Simulation summary

crystal	space group	system	theory	remark	result	lab value
CaFeSn(PO4)3	R3c	-	DFT-HSE06	-	high-frequency relative permittivity 2.83; index of refraction 1.68; n_max − n_min 0.010; sub-bandgap reflectance 0.065; electronic polarizability αe 21.4 Å³ per formula unit	-
beta′-MoO3	P21/c	In substituting for Mo (site 1 of 2), 1 in 8	DD-RSH-CAM	doubtful	calculated widest gap in the density of states around EF 1.673 eV; net magnetic moment of the simulation cell (spin only) 3 Bohr magnetons	undoped MoO3 (α, orthorhombic, Pnma): optical gap 3.1 eV (powder, 298 K, approximate, UV-Vis diffuse reflectance)
Sc3CoIn2	P4/mmm	+2.4% biaxial strain in the (110) plane, other dimensions held	DFT-HSE06	doubtful	energy difference ΔE with respect to the unstrained lattice 12.77 meV/atom	-
Rb3Tl3CuCl8	C2/m	-	r²SCAN+U+rVV10	-	magnetization 0.023 T	-
Sc3SnC	Pm-3m	-	DFT-r2SCAN	-	colour parameter L* 73; redness (a*) 0.00; CIELAB b* (+ yellow, − blue) 5; chroma C* 5	-
La2SiP4	P21/m	-	DFT-r2SCAN	-	elastic stiffness C44 36.2 GPa; elastic stiffness C55 42.9 GPa; elastic stiffness C66 24.0 GPa; elastic stiffness C15 -17.2 GPa; elastic stiffness C25 2.2 GPa; elastic stiffness C35 -3.6 GPa	-
Rb2LiCrCl6	P-3m1	-	r²SCAN+U+rVV10	-	main component Vzz of the EFG tensor at Rb 2.03 ×10²¹ V/m²; Rb quadrupolar asymmetry parameter ηQ 0.00; Rb quadrupolar coupling magnitude 6.55 MHz; Rb NQR frequency ν_NQR (highest line) 3.27 MHz; main component Vzz of the EFG tensor at Li 0.044 ×10²¹ V/m²; Li quadrupolar asymmetry parameter ηQ 0.00	-
Nb4Fe2N	Fd-3m	(100) surface, ending in half a plane of Nb over Nb	DFT-r2SCAN	-	Fe magnetic moment (topmost sites, within atomic spheres) 2.69 Bohr magnetons	-
YFeGe2	Pnma	-	DFT-r2SCAN	-	mean combined spin moment of each Fe atom and the polarization it induces 2.34 Bohr magnetons	-
Ta2CrSi6	C222	-	DFT-r2SCAN	metallic, and in good metals electrons carry most of the heat	B/G ratio 1.18; speed of sound (longitudinal) 6.97 km/s; vt 4.39 km/s; mean sound velocity vm 4.84 km/s; T_Debye 602 K; κph,min 1.5 W/mK	-
Co6GeSi	P4/mmm	-	DFT-r2SCAN	-	plasma energy 5.92 eV; root mean square (RMS) electron velocity on the Fermi surface 5.70 ×10⁵ m/s; electrical resistivity times electron MFP 10.8 ×10⁻¹⁶ Ω m²; minimum plasma frequency 5.74 eV; largest intraband plasma frequency 6.00 eV; ρ0λ along the best axis 10.3 ×10⁻¹⁶ Ω m²	-
Na3NiH5	Cmcm	-	DFT-r2SCAN	-	Fröhlich coupling constant α for electrons 1.74; binding energy of the electron polaron 73 meV; electron polaron effective mass 0.79 m₀; hole polaron coupling constant (Froehlich alpha) 4.06; stabilisation energy of the hole polaron 176 meV; hole effective mass including the polaron correction 8.0 m₀	-
Cs3AcTh2Te6	C2/m	-	r²SCAN+rVV10	-	DOS at the Fermi level (SOC included) 0.57 per eV per atom	-
Zn3BeTe4	I-42m	Al incorporated on the Zn sublattice, 4d site at (0, 0.5, 0.25)	r²SCAN+rVV10 with HSE06 band edges	-	(1-/1+) CTL above the VBM 2.27 eV; (1-/1+) CTL below the CBM 0.51 eV; (3-/1-) CTL above the VBM 2.68 eV; (3-/1-) CTL below the CBM 0.11 eV	-
chalcopyrite CuInTe2	-	hole-type charge carriers	HSE06 + spin-orbit coupling	-	absolute Seebeck coefficient S(T = 900 K) at doping level N = 1e+18 cm⁻³ 544 μV/K; absolute Seebeck coefficient S(T = 900 K) at doping level N = 1e+19 cm⁻³ 393 μV/K; absolute Seebeck coefficient S(T = 900 K) at doping level N = 1e+20 cm⁻³ 208 μV/K; absolute Seebeck coefficient S(T = 900 K) at doping level N = 1e+21 cm⁻³ 82 μV/K	-
CaTaIr2Al	I-4m2	-	PBEsol + spin-orbit coupling	-	a-axis plasma energy 3.1 eV; plasma energy along the c axis 3.7 eV	-
CuMg2InS4	I-42m	-	DFT-r2SCAN	-	constant-volume specific heat capacity at 298 K 0.503 J g⁻¹ K⁻¹	-
AuSnAs	C2	-	r²SCAN + spin-orbit coupling	The undoped crystal's own electrons and holes change the coefficient by 10 μV/K or more up to 10¹⁹ per cm³ at 300 K, up to 10²⁰ at 600 K and up to 10²⁰ at 900 K, and the second set's often at heavier doping and lower temperature too. Those values, of which some even have their sign reversed, hang on the gap, and on giving electrons and holes the same relaxation time. r2SCAN usually makes a gap too narrow. HSE06 gives these bands a gap of 0.14 eV	undoped Seebeck coefficient along the best-conducting direction at 300 K -10 μV/K; undoped Seebeck coefficient along the best-conducting direction at 600 K 8 μV/K; undoped Seebeck coefficient along the best-conducting direction at 900 K 9 μV/K; thermoelectric power of the undoped crystal along its second-best conducting axis at 300 K -130 μV/K; thermoelectric power of the undoped crystal along its second-best conducting axis at 600 K -110 μV/K; thermoelectric power of the undoped crystal along its second-best conducting axis at 900 K -76 μV/K	-
CuTi2O2(PO4)2	P21/c	-	DFT-r2SCAN	-	constant-volume specific heat capacity at 298 K 0.651 J g⁻¹ K⁻¹	-
Na4OI2(001) on a SnO2(110) substrate	-	-	r²SCAN+rVV10 with HSE06 band edges	-	VBO (film relative to the substrate) 2.16 eV; CBO (film relative to the substrate) 3.03 eV	-
MgIr4	I4/m	-	DFT-r2SCAN	-	ΔEf -0.15 eV/atom	-
film of crystalline Pt3Ti on a-ZrO2	-	-	r²SCAN with HSE06 band edges	a learned potential made the glass; doubtful	Schottky barrier to the valence band 3.45 eV	-
SrCaNBr	P63mc	-	PET-MAD-S 1.6 (machine-learned potential)	without LO-TO splitting	highest-frequency Γ mode without LO–TO splitting 467 cm⁻¹	-
Ca2Fe2As2N	C2/m	-	DFT-r2SCAN	-	TN 373 K; mean-field ordering temperature 1250 K; ΘCW -1320 K	-
BaBi3Fe3TiO12	R3	-	r²SCAN+U	without scattering by spins	lattice thermal conductivity along the a axis at 300 K from the Boltzmann transport equation with r2SCAN+U 1.84 W/mK; b-axis κL at 300 K from the phonon BTE with r2SCAN+U 1.84 W/mK; c-axis lattice thermal conductivity at 300 K from the Boltzmann transport equation with r2SCAN+U 2.03 W/mK; largest principal value of the r2SCAN+U BTE lattice thermal conductivity tensor at 300 K 2.03 W/mK; average lattice thermal conductivity of the isotopically pure crystal at 300 K (BTE, r2SCAN+U) 1.91 W/mK	-
c-BP	-	uniaxially strained by +2% along [110], zero transverse strain	DFT-PBEsol	-	lowest ω_opt(Γ) (< 0 if imaginary) 781.9 cm⁻¹; one-third of the trace of the high-frequency dielectric tensor 9.359; direction-averaged n(0) 3.059	unstrained BP (F-43m): refractive index 3.34 (at 458 nm, 298 K, Brewster angle); unstrained BP (zinc-blende, F-43m): electronic permittivity 8.2
Cs3K3MnCl8	R-3m	-	r²SCAN+U+rVV10	-	ΔEf -2.10 eV/atom	-
CoPd2	Immm	(110) surface, 10.9 Å film	rMS-RPBEl	-	workfunction 4.69 eV	-
C2H10N2O12S4Zn3	C2/c	-	r²SCAN+rVV10	-	maximum phonon wavenumber 3339 cm⁻¹; highest zone-centre LO frequency 3339 cm⁻¹; average phonon frequency ⟨ω⟩ 870 cm⁻¹; ΘD from the first moment of the phonon DOS 1669 K; largest phonon band gap 1410 cm⁻¹; E_ZPE 161.8 meV/atom	-
InHf29N40	Cm	-	DFT-r2SCAN	-	total magnetic moment per atom 0.00 μB/atom	-
Ca2Rh2Mg	Immm	-	DFT-HSE06	without LO-TO splitting	highest-frequency Γ mode without LO–TO splitting 303 cm⁻¹	-
SrLa2Te3	Immm	-	r²SCAN+rVV10	-	plasma energy 3.85 eV; root mean square (RMS) electron velocity on the Fermi surface 6.19 ×10⁵ m/s; electrical resistivity times electron MFP 21.1 ×10⁻¹⁶ Ω m²; minimum plasma frequency 3.22 eV; largest intraband plasma frequency 4.16 eV; ρ0λ along the best axis 18.2 ×10⁻¹⁶ Ω m²	-